Calculated properties

Calculations on Rb3Cd7TlIn3Sb13 (#8) (temperature: 300) with Boltzmann equation in r2SCAN+rVV10 yield a r2SCAN BTE lattice thermal conductivity at 300 K, averaged over x, y and z of 0.35 W/mK, a 300 K lattice thermal conductivity (LTC) in the lowest-κ direction from r2SCAN Boltzmann transport calculations of 0.33 W/mK, a r2SCAN Boltzmann-transport lattice thermal conductivity anisotropy (highest/lowest direction) at 300 K of 1.10 and a mean relative phonon linewidth at 300 K (dispersion-corrected r2SCAN) of 5.1 %.
Calculations on Ag5CuF6 (P-1) with HSE06 hybrid DFT yield a calculated band gap of 0.0 eV.
Calculations on O vacancy in NdBi2O4Br (P4/mmm) (in the growth that favours it most) with r2SCAN with HSE06 band edges (remark: further charges may be stable) yield a defect formation enthalpy with the Fermi energy at midgap of -0.81 eV.
With DFT (PBEsol), we obtain for NiGaAl (#216) a lowest optical phonon frequency at Γ (imaginary shown as negative) of 210.2 cm⁻¹, a λ of 0.346 and an average distance an electron travels between collisions at 300 K of 13.18 nm.
Calculations on TiNb2Si5Ge (#5) with r2SCAN meta-GGA yield a bulk modulus B of 168 GPa.
With r2SCAN+rVV10, we obtain for Ru(CO)3(BF4)2·3H2O (#148) an EFG tensor eigenvalue V_zz for Ru of 1.22 ×10²¹ V/m², an asymmetry parameter of the electric field gradient at Ru of 0.00, a Ru quadrupolar coupling constant C_Q (absolute value) of 13.6 MHz, a highest pure quadrupole resonance frequency of ruthenium of 4.07 MHz, an EFG tensor eigenvalue V_zz for C of -6.58 ×10²¹ V/m² and an asymmetry parameter of the electric field gradient at C of 0.01.
With r2SCAN meta-GGA, we obtain for La2MgO2Se2 (P-4m2) a max. EO coefficient r_ij of 0.12 pm/V, a maximum n³r of 1.40 pm/V and a maximum n³r/ε with ε along the applied field of 0.08 pm/V.
Calculations on LiSr2LaSe4 (#10) with PET-OMat-S (machine-learned potential) yield a Voigt–Reuss–Hill shear modulus of 23.98 GPa, a Hill-averaged Young's modulus of 60.16 GPa, a Poisson's ratio from the Hill-averaged bulk and shear moduli of 0.255, a polycrystalline longitudinal sound velocity of 3.998 km/s, a polycrystalline transverse sound velocity of 2.294 km/s and an elastic Debye temperature θ_D of 246.9 K.